Computed values

zinc-blende indium phosphide, beryllium replacing indium (BeIn) / r2SCAN+rVV10 with HSE06 band edges / (0/-) thermodynamic transition level above the valence band edge: 0.04 eV / (0/-) thermodynamic transition level below the conduction band edge: 1.37 eV; vs experimental value: InP (F-43m): defect level above the valence band 41 meV (for Be, shallow acceptor), defect level above the valence band 41 meV (for Be, acceptor, cation site, photoluminescence)
RbTl2CuBr5 [I4cm] / r2SCAN+U+rVV10 / total magnetic moment per atom: 0.00 Bohr magnetons per atom
Zr3Ir2PdAl3, (10-10) film, about 12 Å thick (on the ordered crystal's own axes), with Ta for the outermost Zr / PBEsol / ⟨d$_{NN}$⟩: 2.616 Å / thickness between the outermost atoms: 10.45 Å / distance from a substituted site to the nearest host atom in the film: 2.548 Å
Sc8Ru2Au [Imm2] / r2SCAN / ΔE$_f$: -0.46 eV/atom
hexagonal Nb$_2$Co$_3$Ga [No. 194] / r2SCAN / B$_0$: 189 GPa
CuK$_{2}$HCl$_{6}$ [No. 14] / r2SCAN+rVV10 shifted to the HSE06 gap / RI at 589 nm (almost normal to the bc plane): 2.46 / n at 589 nm along the indicatrix axis 5° from the crystallographic c axis: 2.78 / refractive index along the b axis at 589 nm: 2.99
K$_{2}$RbGeSe$_{3}$ [No. 12] / r2SCAN+rVV10 / theoretical VBM–CBM gap: 2.33 eV
tetragonal Ta$_4$Nb$_4$W [No. 139] / r2SCAN / Ta 5d electron count per atom (filled states): 3.9 / E$_F$-referenced center of mass of the occupied Ta 5d partial DOS: -1.81 eV / Nb 4d electron count per atom (filled states): 4.3 / E$_F$-referenced center of mass of the occupied Nb 4d partial DOS: -1.67 eV / W 5d electron count per atom (filled states): 5.0 / E$_F$-referenced center of mass of the occupied W 5d partial DOS: -2.02 eV